Simulation summary

Ba4Zn6F19 (space group I23) | r2SCAN meta-GGA | absolute value of the nuclear quadrupole coupling constant of zinc: 5.62 MHz | highest Zn NQR frequency: 1.62 MHz
Ag2AlBSe4 (space group I-4) | r²SCAN+rVV10 | density ρ: 5.48 g cm⁻³ | energy relative to competing phases: 33 meV/atom | cohesive energy: 3.80 eV atom⁻¹